| Crystal | Symmetry | Method | Hull distance [meV per atom] | Cohesive energy [eV per atom] | Electronic DOS g(E_F) [per eV per atom] | γ_bare [mJ/(mol K²)] | ρ_calc [g/cm^3] |
|---|---|---|---|---|---|---|---|
| Ca3ZnGa3Ge2 | P-62m | r2SCAN | 76 | 3.21 | 0.28 | 5.94 | 4.80 |
| Ba2CrTiSe6 | P-3m1 | r2SCAN+rVV10 | 41 | 4.49 | 0.71 | 16.8 | 5.58 |